Calculated properties

Calculations on Ca<sub>3</sub>In<sub>2</sub>O<sub>6</sub> [Pmc2<sub>1</sub>, #26] with r2SCAN yield a degree of cancellation of the positive thermal expansivity contribution by negative-γ phonon modes at T = 300 K (r2SCAN meta-GGA) of 1 % and an α<sub>V</sub>/3 at 300 K (r2SCAN, full QHA) of 10.5 10⁻⁶/K.